Li2Te [P4/nmm]; r2SCAN+rVV10; density 3.68 g/cm^3; energy relative to competing phases 58 meV/atom; atomization energy per atom 3.04 eV atom⁻¹; vs experiment: Li2Te (Fm-3m): cohesive energy 2.97 eV per atom (heats of formation); Li2Te (fluorite, Fm-3m): density 3.39 g/cm³ (X-ray)
Cu5Lu6Ca3Si5 [P-6m2, hexagonal]; r²SCAN; density 6.25 g/cm^3; energy relative to competing phases 56 meV/atom; atomization energy per atom 4.46 eV atom⁻¹; N(EF) 0.37 per eV per atom
RbBi2 [P63/mmc]; GGA-PBE; density 7.29 g/cm^3; atomization energy per atom 2.22 eV atom⁻¹; N(EF) 0.53 per eV per atom
Bi2TlLi [P4/mmm, tetragonal]; r2SCAN+rVV10; density 9.34 g/cm^3; energy relative to competing phases 77 meV/atom; atomization energy per atom 2.41 eV atom⁻¹; N(EF) 0.38 per eV per atom